According to r2SCAN+rVV10, cubic antiperovskite K3OI has an E_above_hull of 0.0 meV atom⁻¹, an atomization energy per atom of 2.85 eV atom⁻¹, a volumetric mass density of 2.99 g/cm^3 and a formation enthalpy with spin-orbit coupling of -1.435 eV atom⁻¹.
According to r2SCAN, CsLiSO4 [No. 14] has an E_above_hull of 0.0 meV atom⁻¹, an atomization energy per atom of 4.43 eV atom⁻¹ and a volumetric mass density of 3.44 g/cm^3.
According to r2SCAN, NaNbSe2 [No. 194] has an E_above_hull of 0.0 meV atom⁻¹, an atomization energy per atom of 4.34 eV atom⁻¹ and a volumetric mass density of 5.57 g/cm^3.
According to r2SCAN+rVV10, C9H10N4O2S [No. 2] has an E_above_hull of 324 meV atom⁻¹, an atomization energy per atom of 4.71 eV atom⁻¹ and a volumetric mass density of 1.60 g/cm^3.
According to r2SCAN+U, Ni3OF5 [P21] has an E_above_hull of 68 meV atom⁻¹ and a volumetric mass density of 4.80 g/cm^3.
According to r2SCAN+rVV10, Rb2PtSe2 [No. 71] has an E_above_hull of 0.0 meV atom⁻¹, an atomization energy per atom of 3.69 eV atom⁻¹, a volumetric mass density of 6.06 g/cm^3 and a formation enthalpy with spin-orbit coupling of -1.042 eV atom⁻¹.
At the r2SCAN+rVV10 level, Rb6MoP4 [No. 186] shows an E_above_hull of 0.0 meV atom⁻¹, an atomization energy per atom of 2.81 eV atom⁻¹ and a volumetric mass density of 3.19 g/cm^3.
According to r2SCAN, KTlZnF4 [No. 107] has an E_above_hull of 21 meV atom⁻¹, an atomization energy per atom of 3.67 eV atom⁻¹, a volumetric mass density of 5.70 g/cm^3 and a formation enthalpy with spin-orbit coupling of -2.515 eV atom⁻¹.
At the r2SCAN level, SrTaO2N [Pc] shows an E_above_hull of 0.0 meV atom⁻¹, an atomization energy per atom of 6.72 eV atom⁻¹, a volumetric mass density of 7.93 g/cm^3 and a formation enthalpy with spin-orbit coupling of -2.673 eV atom⁻¹.
According to r2SCAN, Sr2TiO3F2 [P4/nmm] has an E_above_hull of 75 meV atom⁻¹, an atomization energy per atom of 5.99 eV atom⁻¹ and a volumetric mass density of 4.58 g/cm^3.
At the r2SCAN level, Sr3Ti2O5F4 [No. 139] shows an E_above_hull of 53 meV atom⁻¹, an atomization energy per atom of 6.03 eV atom⁻¹ and a volumetric mass density of 4.87 g/cm^3.
According to r2SCAN+rVV10, BaLaO2Cl [No. 99] has an E_above_hull of 81 meV atom⁻¹, an atomization energy per atom of 5.98 eV atom⁻¹ and a volumetric mass density of 4.52 g/cm^3.
At the r2SCAN level, Li3In3RhO8 [No. 166] shows an E_above_hull of 63 meV atom⁻¹, an atomization energy per atom of 4.38 eV atom⁻¹ and a volumetric mass density of 5.84 g/cm^3.
According to r2SCAN+rVV10, Cs2NaP7 [No. 14] has an E_above_hull of 0.0 meV atom⁻¹, an atomization energy per atom of 3.27 eV atom⁻¹ and a volumetric mass density of 2.90 g/cm^3.
According to r2SCAN+rVV10, C14H15BrINO2 [P-1] has an E_above_hull of 217 meV atom⁻¹, an atomization energy per atom of 4.75 eV atom⁻¹, a volumetric mass density of 2.11 g/cm^3 and a formation enthalpy with spin-orbit coupling of -0.148 eV atom⁻¹.
At the r2SCAN level, HoY2N3 [No. 164] (remark: 4f levels left out) shows an E_above_hull of 1 meV atom⁻¹ and a volumetric mass density of 7.33 g/cm^3.